Task: estimate the PBE+D4 result for cubic SbK3 (Fm-3m, No. 225).
Answer: unit cell volume (16 atoms) 614.1 Å³

Q: What does r2SCAN meta-GGA give for Y6SbAs3Se2 (C2)?
A: The unit cell volume (Z = 2) is 607.1 Å³ and the volume per atom is 25.29 Å³.

Q: What does DFT (PBE) give for CuCr4VS8 (F-43m, No. 216) (remark: not the ground state)?
A: The unit cell volume is 988.7 Å³ and the number of formula units Z is 4.

Task: estimate the optB86b-vdW result for WAl2 (Cmcm, No. 63).
Answer: unit cell volume (12 atoms) 181.3 Å³

Q: What does DFT (PBEsol) give for Fr2TaCl6 (Fm-3m, No. 225)?
A: The unit cell volume is 1119 Å³ and the number of atoms in the cell is 36.

Q: What does r2SCAN+rVV10 give for V2O5 (C2/m, No. 12)?
A: The unit cell volume is 172.8 Å³, the number of formula units Z is 2 and the volume per atom is 12.34 Å³.

Q: What does HSE06 hybrid DFT give for PbNiO3 (Pm-3m, No. 221)?
A: The unit cell volume is 53.64 Å³ and the number of formula units Z is 1.

Task: estimate the r2SCAN+rVV10 result for LiYbBi (P63mc).
Answer: unit cell volume 589.7 Å³ and number of formula units Z 8

Task: estimate the r2SCAN+rVV10 result for ordered Rb0.5Li0.5I (I-42d, No. 122).
Answer: unit cell volume 613.6 Å³ and number of atoms in the cell 16

Task: estimate the r2SCAN+rVV10 result for RbKCdI4 (P21/m, No. 11).
Answer: unit cell volume (Z = 2) 606.6 Å³ and volume per atom 43.33 Å³

Q: What does rVV10 give for LaW2Si2C (P4/mmm, No. 123)?
A: The unit cell volume (6 atoms) is 100.5 Å³.

Q: What does DFT (PBE) give for Ga2B2N3As (Pmm2, No. 25)?
A: The unit cell volume (Z = 1) is 99.89 Å³ and the volume per atom is 12.49 Å³.